Simulation summary

Au1 C1 Ni3 in R-3m, #166 was studied in optPBE-vdW, where its unit cell volume (hexagonal axes) equals 172.9 Å³ and its number of atoms in the cell equals 15.

Within r2SCAN, Al1 Ca3 O1 in Pm-3m, #221 is found to have a volume of the unit cell of 112.1 Å³ and a number of formula units Z of 1.

Within r2SCAN, Ca2 O32 Ta15 in R-3, #148 is found to have a volume of the unit cell (hexagonal axes, Z = 3) of 1846 Å³.

Within r2SCAN, Au1 Ga1 Sr1 in Pnma, #62 is found to have a cell volume (Z = 4) of 282.6 Å³.

C16H17CuNO4S in P-1, #2 was studied in r2SCAN+rVV10, where its unit cell volume equals 778.4 Å³ and its number of atoms in the cell equals 80.

As1 Li3 S1 Se3 in Cm, #8 was studied in BEEF-vdW, where its conventional cell volume (Z = 2) equals 375.2 Å³.

Ga3Al3As2N4 in Cm was studied in PBEsol, where its unit cell volume (24 atoms) equals 333.6 Å³.

Within PBEsol, rock-salt NiH is found to have a unit cell volume (8 atoms) of 49.44 Å³.